Computed values

formula, space group, theory, remark, result
rock-salt CaSe, -, DFT-HSE06, -, cell volume 209.6 Å³; number of atoms in the cell 8
ordered Mg0.25Zn0.75O, R-3m, rigid-ion Morse (force field), -, "cell volume (hexagonal axes, 24 atoms) 220.1 Å³"
Sn2GePb, Pm, DFT-PBEsol, -, cell volume 532.8 Å³; number of atoms in the cell 16; volume per atom 33.30 Å³
Sn4PbSe5, I4/m, DFT-PBEsol, -, cell volume (Z = 2) 535.8 Å³; volume per atom 26.79 Å³
YVO4, I4_1/amd, DFT (LDA), -, cell volume 303.1 Å³; number of formula units Z 4
wurtzite InP, P63mc, DFT-PBE, -, cell volume 105.5 Å³; number of formula units Z 2; volume per atom 26.39 Å³
Ga3PAsN, Imm2, MS-PBEl, -, cell volume (Z = 2) 215.9 Å³
Sc4SbTe2S2, C2/m, DFT-PBEsol, -, cell volume (18 atoms) 419.1 Å³
vacancy-ordered double perovskite Rb2TeCl6, -, PET-OMat-S (machine-learned potential), -, cell volume 1177 Å³; number of formula units Z 4
FePdS2, P-6m2, DFT-r2SCAN, doubtful, cell volume (4 atoms) 63.97 Å³
LaPt2GaSi, P4/nmm, DFT-r2SCAN, -, cell volume 189.3 Å³; number of formula units Z 2; volume per atom 18.93 Å³
Mn3FeCo2Ni2, C222, DFT-PBEsol, doubtful, cell volume 170.5 Å³; number of formula units Z 2
geikielite (MgTiO3), R-3, revPBE+D3, -, "cell volume (hexagonal axes, Z = 6) 307.2 Å³; volume per atom 10.24 Å³"
ZrSe2, P2_1/c, r²SCAN+D3(BJ), -, cell volume 278.7 Å³; number of formula units Z 4
LiMgGa2Ge2, P3m1, MACE-MPA-0 (machine-learned potential), -, cell volume 112.9 Å³; number of atoms in the cell 6
spinel Fe2TiO4, Fd-3m, DFT-PBEsol, -, cell volume 591.4 Å³; number of atoms in the cell 56
TiV3C4, Pmm2, DFT-r2SCAN, -, cell volume 93.78 Å³; number of formula units Z 1
ordered Sn1.5Ge0.5C, I-4m2, PET-OMAD-S (machine-learned potential), -, cell volume (12 atoms) 234.1 Å³
Ag2CuSbO4, P1, SevenNet-0 (machine-learned potential), -, cell volume 123.3 Å³; number of atoms in the cell 8
hexagonal Laves phase GdRu2, -, rVV10, -, cell volume 221.9 Å³; number of atoms in the cell 12; volume per atom 18.49 Å³
CoAg2Cu, C2/m, DFT-PBEsol, -, cell volume 111.7 Å³; number of formula units Z 2
TaVCo2Ge2, Pm, DFT-r2SCAN, -, cell volume 346.1 Å³; number of atoms in the cell 24
KGaSe2, I-42d, DFT-PBE, -, cell volume (Z = 4) 484.0 Å³
MgCdF4, P4/mmm, DFT-PBEsol, -, cell volume (6 atoms) 69.50 Å³
Li3MnAmN3, R-3, DFT-r2SCAN, -, cell volume (hexagonal axes) 533.8 Å³; number of formula units Z 6
RhVTe2, P2_1/m, r²SCAN+rVV10, -, cell volume (Z = 2) 167.3 Å³; volume per atom 20.91 Å³
KCoNpCl6, P312, r²SCAN+U+rVV10, -, cell volume 261.1 Å³; number of atoms in the cell 9
K2NiF4-type Ca2GeO4, -, MS0, -, cell volume 164.5 Å³; number of atoms in the cell 14
Hg2Cd4SeTe5, P3m1, PET-OMat-S (machine-learned potential), -, cell volume 425.5 Å³; number of atoms in the cell 12; volume per atom 35.46 Å³
MgTe, P-3m1, MACE-MPA-0+D3(BJ) (machine-learned potential), -, cell volume (Z = 2) 128.8 Å³
NaCaBN2, I-4m2, DFT-HSE06, -, cell volume (10 atoms) 177.9 Å³; volume per atom 17.79 Å³
B2 TiCo, Pm-3m, DFT-PBE, doubtful, cell volume (Z = 1) 26.49 Å³